Calculated properties

BaCa14Mg (space group Amm2)
functional: r2SCAN
log moment slope with log volume: 0.09
hydrostatic bulk modulus: 17.0 GPa

YbCr2Al20 (space group Fd-3m)
functional: r2SCAN
log moment slope with log volume: 3.17
hydrostatic bulk modulus: 91.6 GPa